Ta2Mn3Si (P63/mmc) by DFT-PBEsol (remark: without LO-TO splitting) -> top zone-centre optical mode 453 1/cm
YCoIr2Ga4 (R-3m) by DFT (r2SCAN) -> Vzz at the Y nucleus 0.76 ×10²¹ V/m², Y quadrupolar asymmetry parameter ηQ 0.24, Vzz at the Co nucleus -0.43 ×10²¹ V/m², Co quadrupolar asymmetry parameter ηQ 0.36, modulus of the cobalt nuclear quadrupole coupling e²Qq/h 4.40 MHz, frequency of the uppermost Co NQR line 0.930 MHz
Sn2S2SeTe (P3m1), +1% uniaxial strain along [1-100], other dimensions held by r²SCAN+D3(BJ) -> density of states within about 0.2 eV of the Fermi energy 0.178 states/eV per atom, ΔE vs. the undeformed cell 0.786 meV per atom, uniaxial stress (+ tensile, − compressive) 0.897 GPa
Ti2Si3 (Fmmm) by DFT (r2SCAN) -> absorptive part of the interband relative permittivity at 3 eV 16, absorptive part of the interband relative permittivity at 5 eV 17
ScZr2Ag (Cm) by DFT (r2SCAN) -> average volume per atom 21.7 Å3/atom
KBa6Sr8Gd(O2)16 (P1) by DFT (r2SCAN) -> volumetric mass density 5.00 g/cm3, formation energy with respect to competing phases 36 meV per atom, cohesive energy Ec 4.60 eV per atom
Sr2PtP (Amm2) by hybrid DFT (HSE06) -> theoretical energy band gap 0.00 eV
rhombohedral As(0001) contact on hexagonal WS2(0001), lattice match 2 by r²SCAN+rVV10 with HSE06 band edges (remark: this method failed a lab check: a barrier's change between two metals on one substrate) -> electron injection barrier 0.454 eV, hole injection barrier 1.05 eV
TiGa2Al (I-4m2) by DFT (r2SCAN) -> electronic density of states at the Fermi level N(EF) 0.34 per eV per atom
hexagonal Pd2Si by DFT (r2SCAN) -> electronic density of states at the Fermi level N(EF) 0.19 per eV per atom
C12H15ClO3 (P-1) by r²SCAN + spin-orbit coupling -> band gap Eg including spin-orbit coupling (r2SCAN) 3.23 eV
Y4Cu7O16 (P-1) by DFT (r2SCAN) -> VB effective density of states at 300 K 2.2e+20 cm^-3, VB1–VB2 splitting in the spin channel of the VBM 0.19 eV, energy spacing ΔE between the α- and β-spin valence-band tops 0.08 eV